Simulation summary

[r2SCAN+U] Zn2MnTaO6 (P1, #1): electron DOS mass mde = 2.5 m_e, effective conduction band density of states (300 K) = 1e+20 cm⁻³, CB1–CB2 separation within the CBM spin channel = 1.62 eV, hole effective mass = 1.8 m_e, valence-band density-of-states effective mass = 2.2 m_e, effective density of states in the valence band at 300 K = 8.2e+19 cm⁻³
[r2SCAN+rVV10] C15H11NO2S (P-1, #2): electron DOS mass mde = 8.5 m_e, effective conduction band density of states (300 K) = 6.2e+20 cm⁻³, spacing of the two lowest CBs = 0.14 eV, hole effective mass = 12 m_e, valence-band density-of-states effective mass = 10 m_e, effective density of states in the valence band at 300 K = 8.4e+20 cm⁻³
[DFT (r2SCAN)] RbAuH3 (I4/mmm): electron DOS mass mde = 3.1 m_e, effective conduction band density of states (300 K) = 1.4e+20 cm⁻³, spacing of the two lowest CBs = 0.80 eV, hole effective mass = 0.45 m_e, valence-band density-of-states effective mass = 1.7 m_e, effective density of states in the valence band at 300 K = 5.6e+19 cm⁻³
[DFT (r2SCAN)] BaC2O2N2 (R-3c): electron DOS mass mde = 5.4 m_e, effective conduction band density of states (300 K) = 3.2e+20 cm⁻³, spacing of the two lowest CBs = 0.00 eV, hole effective mass = 15 m_e, valence-band density-of-states effective mass = 19 m_e, effective density of states in the valence band at 300 K = 2e+21 cm⁻³
[r2SCAN+rVV10] Mo2SeS3 (P3m1, #156): electron DOS mass mde = 2.0 m_e, effective conduction band density of states (300 K) = 7.3e+19 cm⁻³, spacing of the two lowest CBs = 0.45 eV, hole effective mass = 0.86 m_e, valence-band density-of-states effective mass = 0.85 m_e, effective density of states in the valence band at 300 K = 2e+19 cm⁻³
[r2SCAN+U] Sr2Co(CO3)F5 (P21/c): electron DOS mass mde = 26 m_e, effective conduction band density of states (300 K) = 3.3e+21 cm⁻³, spacing of the two lowest CBs = 0.00 eV, hole effective mass = 7.9 m_e, valence-band density-of-states effective mass = 12 m_e, effective density of states in the valence band at 300 K = 9.9e+20 cm⁻³
[r2SCAN+rVV10] LiPuI3 (P21/m, #11): electron DOS mass mde = 11 m_e, effective conduction band density of states (300 K) = 8.9e+20 cm⁻³, CB1–CB2 separation within the CBM spin channel = 0.00 eV, energy separation to the opposite-spin conduction band minimum = 0.90 eV, hole effective mass = 2.3 m_e, valence-band density-of-states effective mass = 2.2 m_e
[DFT (r2SCAN)] Fr2RbCmF6 (Fm-3m, #225): electron DOS mass mde = 0.27 m_e, effective conduction band density of states (300 K) = 3.5e+18 cm⁻³, CB1–CB2 separation within the CBM spin channel = 1.95 eV, energy separation to the opposite-spin conduction band minimum = 0.10 eV, hole effective mass = 32 m_e, valence-band density-of-states effective mass = 34 m_e
[DFT (r2SCAN)] La3WN5 (I4/mcm): electron DOS mass mde = 2.8 m_e, effective conduction band density of states (300 K) = 1.2e+20 cm⁻³, spacing of the two lowest CBs = 0.54 eV, hole effective mass = 0.94 m_e, valence-band density-of-states effective mass = 3.7 m_e, effective density of states in the valence band at 300 K = 1.8e+20 cm⁻³
[DFT (r2SCAN)] Ba2MnS3F2 (Pnma): electron DOS mass mde = 6.5 m_e, effective conduction band density of states (300 K) = 4.1e+20 cm⁻³, CB1–CB2 separation within the CBM spin channel = 0.00 eV, energy separation to the opposite-spin conduction band minimum = 1.03 eV, hole effective mass = 5.6 m_e, valence-band density-of-states effective mass = 5.9 m_e
[DFT (r2SCAN)] BaH6F8 (P-62c): electron DOS mass mde = 0.59 m_e, effective conduction band density of states (300 K) = 1.1e+19 cm⁻³, spacing of the two lowest CBs = 0.72 eV, hole effective mass = 32 m_e, valence-band density-of-states effective mass = 21 m_e, effective density of states in the valence band at 300 K = 2.4e+21 cm⁻³
[r2SCAN+rVV10] Ba5Ga4Se10 (Fmm2, #42): electron DOS mass mde = 1.1 m_e, effective conduction band density of states (300 K) = 2.9e+19 cm⁻³, spacing of the two lowest CBs = 0.27 eV, hole effective mass = 1.9 m_e, valence-band density-of-states effective mass = 3.0 m_e, effective density of states in the valence band at 300 K = 1.3e+20 cm⁻³
[DFT (r2SCAN)] Na3Cr2H9 (P-3m1, #164): electron DOS mass mde = 1.7 m_e, effective conduction band density of states (300 K) = 5.4e+19 cm⁻³, CB1–CB2 separation within the CBM spin channel = 0.44 eV, hole effective mass = 39 m_e, ΔE to next VB (same spin) = 0.00 eV
[DFT (r2SCAN)] CaAsO3 (P1): electron DOS mass mde = 3.1 m_e, effective conduction band density of states (300 K) = 1.4e+20 cm⁻³, spacing of the two lowest CBs = 1.64 eV, hole effective mass = 2.5 m_e, valence-band density-of-states effective mass = 3.1 m_e, effective density of states in the valence band at 300 K = 1.4e+20 cm⁻³
[r2SCAN+rVV10] zinc triflate (R-3, #148): electron DOS mass mde = 2.4 m_e, effective conduction band density of states (300 K) = 9.4e+19 cm⁻³, spacing of the two lowest CBs = 0.87 eV, hole effective mass = 3.0 m_e, valence-band density-of-states effective mass = 10 m_e, effective density of states in the valence band at 300 K = 8.4e+20 cm⁻³
[r2SCAN+rVV10] C8H7O9Tb (P-1): electron DOS mass mde = 4.5 m_e, effective conduction band density of states (300 K) = 2.4e+20 cm⁻³, spacing of the two lowest CBs = 0.06 eV, hole effective mass = 3.2 m_e, valence-band density-of-states effective mass = 5.8 m_e, effective density of states in the valence band at 300 K = 3.5e+20 cm⁻³
[r2SCAN+rVV10] Cs2Dy2HfS6 (C2/m, #12): electron DOS mass mde = 0.79 m_e, effective conduction band density of states (300 K) = 1.8e+19 cm⁻³, spacing of the two lowest CBs = 0.47 eV, hole effective mass = 0.86 m_e, valence-band density-of-states effective mass = 2.1 m_e, effective density of states in the valence band at 300 K = 7.4e+19 cm⁻³
[r2SCAN+rVV10] Rb2KNa3Br6 (C2/m): electron DOS mass mde = 0.36 m_e, effective conduction band density of states (300 K) = 5.3e+18 cm⁻³, spacing of the two lowest CBs = 1.39 eV, hole effective mass = 3.4 m_e, valence-band density-of-states effective mass = 4.4 m_e, effective density of states in the valence band at 300 K = 2.3e+20 cm⁻³
[DFT (r2SCAN)] Li3Mg(CO3)(PO4) (P21, #4): electron DOS mass mde = 1.5 m_e, effective conduction band density of states (300 K) = 4.7e+19 cm⁻³, spacing of the two lowest CBs = 0.08 eV, hole effective mass = 7.8 m_e, valence-band density-of-states effective mass = 13 m_e, effective density of states in the valence band at 300 K = 1.2e+21 cm⁻³
[r2SCAN+rVV10] Ba3GeAs4 (Pnma, #62): electron DOS mass mde = 3.1 m_e, effective conduction band density of states (300 K) = 1.4e+20 cm⁻³, spacing of the two lowest CBs = 0.00 eV, hole effective mass = 0.74 m_e, valence-band density-of-states effective mass = 1.1 m_e, effective density of states in the valence band at 300 K = 2.9e+19 cm⁻³
[DFT (r2SCAN)] TlPbRhF6 (P-31c, #163): electron DOS mass mde = 9.2 m_e, effective conduction band density of states (300 K) = 7e+20 cm⁻³, spacing of the two lowest CBs = 0.00 eV, hole effective mass = 12 m_e, valence-band density-of-states effective mass = 18 m_e, effective density of states in the valence band at 300 K = 1.9e+21 cm⁻³
[DFT (r2SCAN)] ScFe2Ge2 (Pbcm): electron DOS mass mde = 3.8 m_e, effective conduction band density of states (300 K) = 1.9e+20 cm⁻³, CB1–CB2 separation within the CBM spin channel = 0.02 eV, hole effective mass = 0.82 m_e, valence-band density-of-states effective mass = 1.6 m_e, effective density of states in the valence band at 300 K = 5.3e+19 cm⁻³
[r2SCAN+U+rVV10] CsTiVBr6 (C2, #5): electron DOS mass mde = 14 m_e, effective conduction band density of states (300 K) = 1.3e+21 cm⁻³, CB1–CB2 separation within the CBM spin channel = 0.07 eV, valence-band density-of-states effective mass = 25 m_e, effective density of states in the valence band at 300 K = 3.1e+21 cm⁻³, ΔE to next VB (same spin) = 0.00 eV
[r2SCAN+U+rVV10] CeMnBr6 (P-31m, #162): electron DOS mass mde = 26 m_e, effective conduction band density of states (300 K) = 3.4e+21 cm⁻³, CB1–CB2 separation within the CBM spin channel = 0.08 eV, energy separation to the opposite-spin conduction band minimum = 0.04 eV, hole effective mass = 3.5 m_e, valence-band density-of-states effective mass = 7.8 m_e